First-principles data

According to isotropic Eliashberg theory in r2SCAN, Sc3AgS [Pnma] has a superconducting Tc within the isotropic approximation to Eliashberg theory of 0.0 K.